First-principles data

We ran r²SCAN on Pd2Cu5Au (I4/mmm) and found that its real dielectric function ε1(633 nm) is -11 and its optical dielectric constant (imaginary part, 633 nm) is 17.